Simulation summary

[optPBE-vdW] GePb5C2 (R3m): conventional cell volume (hexagonal axes, Z = 3) = 640.6 Å³
[DFT-PBEsol] ordered In0.25Al0.75As (P3m1): conventional cell volume (8 atoms) = 193.3 Å³
[SevenNet-l3i5 (machine-learned potential)] Ba3ScAlO6 (Cmmm): conventional cell volume (44 atoms) = 713.8 Å³
[DFT (LDA)] CuAl (P63/mmc): conventional cell volume = 51.41 Å³, number of atoms in the cell = 4, volume per atom = 12.85 Å³
[r²SCAN+rVV10] SnBrF (P21): conventional cell volume = 139.0 Å³, number of formula units Z = 2
[DFT-r2SCAN] Hg2In8SnSe3S13 (R3m): conventional cell volume (hexagonal axes, 81 atoms) = 1952 Å³, volume per atom = 24.10 Å³
[DFT-r2SCAN] bismuth scandate (BiScO3) (R3m): conventional cell volume (hexagonal axes) = 220.2 Å³, number of formula units Z = 3
[r²SCAN+U] AcCrOsO6 (P312): conventional cell volume (Z = 1) = 123.8 Å³
[WC] Cd3HgSe2S2 (Amm2): conventional cell volume = 420.2 Å³, number of formula units Z = 2
[r²SCAN+rVV10] Al2Si2O7 (C2/c): conventional cell volume (Z = 4) = 458.5 Å³, volume per atom = 10.42 Å³
[r²SCAN+U] Bi2NiTcO6 (C2/c): conventional cell volume (Z = 4) = 503.2 Å³
[DFT-r2SCAN] U2NpHfN4 (P2/m): conventional cell volume (Z = 1) = 111.3 Å³, volume per atom = 13.91 Å³
[OFR2] Sr2OTe (P4/nmm): conventional cell volume (8 atoms) = 212.1 Å³
[DFT-r2SCAN] ZrZnGa2 (P4/mmm): conventional cell volume = 132.4 Å³, number of formula units Z = 2, volume per atom = 16.55 Å³
[r²SCAN+SOC] WSnF5 (C2/c): conventional cell volume = 429.0 Å³, number of formula units Z = 4
[DFT-r2SCAN] Sr2CeTa2N6 (I4/mmm): conventional cell volume (Z = 2) = 328.0 Å³